Task: estimate the r2SCAN meta-GGA result for Ba5ZrN4F2 in Amm2.
Answer: bulk over shear modulus 2.85, longitudinal sound speed 3.98 km/s, transverse sound speed 1.94 km/s, mean sound speed 2.18 km/s, Debye temperature 232 K and minimum lattice thermal conductivity 0.55 W/(m K)

Q: What does r2SCAN meta-GGA give for Cd2V2O7 in P-1?
A: The bulk over shear modulus is 2.92, the longitudinal sound speed is 5.61 km/s, the transverse sound speed is 2.72 km/s, the mean sound speed is 3.05 km/s, the Debye temperature is 389 K and the minimum lattice thermal conductivity is 1.1 W/(m K).

Task: estimate the r²SCAN+rVV10 result for C6H16N2O6P2Pb in C2/c.
Answer: bulk over shear modulus 2.56, longitudinal sound speed 3.75 km/s, transverse sound speed 1.90 km/s, mean sound speed 2.13 km/s, Debye temperature 304 K and minimum lattice thermal conductivity 0.97 W/(m K)

Q: What does r²SCAN+rVV10 give for BaCu2InSe4 in I-42m (remark: metallic, and in good metals electrons carry most of the heat)?
A: The bulk over shear modulus is 2.80, the longitudinal sound speed is 3.68 km/s, the transverse sound speed is 1.81 km/s, the mean sound speed is 2.03 km/s, the Debye temperature is 207 K and the minimum lattice thermal conductivity is 0.48 W/(m K).